{"compound": "hexagonal Ta3AlB8", "space_group": "P6/mmm, no. 191", "method": "r2SCAN", "density of states within about 0.4 eV of the Fermi level [states/eV per atom]": 0.226}